DFT results

r2SCAN run on trigonal Ca2MgAu3 [P-3m1, trigonal] finished: C_abs/V of a small sphere in water (400–700 nm) = 37 μm²/μm³, C_abs/V of a small sphere in water (700–1350 nm) = 3.0 μm²/μm³
r2SCAN run on orthorhombic CaPtAl2 [Cmcm, orthorhombic] finished: C_abs/V of a small sphere in water (400–700 nm) = 22 μm²/μm³, C_abs/V of a small sphere in water (700–1350 nm) = 6.8 μm²/μm³